DFT-LDA run on NaTl-type LiZn finished: cell volume V (16 atoms) = 208.3 Å³, volume per atom = 13.02 Å³
DFT (PBEsol) run on CaAl2Te4 (space group I422) finished: cell volume V (Z = 2) = 424.3 Å³
r²SCAN+U+rVV10 run on wolframite-type MnMoO4 finished: cell volume V (12 atoms) = 135.6 Å³, volume per atom = 11.30 Å³
DFT (PBE) run on RhCo3 (space group Pm-3m) finished: cell volume V = 47.92 Å³, number of atoms in the cell = 4, volume per atom = 11.98 Å³